First-principles data

Zr2Se (space group #129)
functional: DFT-r2SCAN
total spin moment: 0.4 μB per formula unit

Ag3Mn (space group #65)
functional: DFT-PBE
remark: not the ground state
total spin moment: 4.03 μB per formula unit

CoTi2Zr2 (space group #12)
functional: DFT-r2SCAN
total spin moment: 0.00 μB per formula unit

Ta2TiC3 (space group #71)
functional: DFT-PBEsol
total spin moment: 0.00 μB per formula unit

NiLaO3 (space group #167)
functional: DFT-PBEsol
total spin moment: 0.24 μB per formula unit

Cd5LiAs3Se (space group #73)
functional: r2SCAN+rVV10
total spin moment: 0.00 μB per formula unit

Ta4C3 (space group #160)
functional: DFT-r2SCAN
total spin moment: 0.00 μB per formula unit

PdSr15Ge16O48 (space group #44)
functional: r2SCANh
remark: the magnetic order is undecided
total spin moment: 2.00 μB per formula unit

Ba2AlUO6 (space group Fm-3m)
functional: r2SCAN+U
total spin moment: 0.00 μB per formula unit

CrBr2F2 (space group #65)
functional: r2SCAN+U+rVV10
total spin moment: 0.00 μB per formula unit

Mn4Ca5O9 (space group #139)
functional: r2SCAN+U
total spin moment: 0.00 μB per formula unit

Rb2PdTeS (space group Imm2)
functional: rev-vdW-DF2
total spin moment: 0.00 μB per formula unit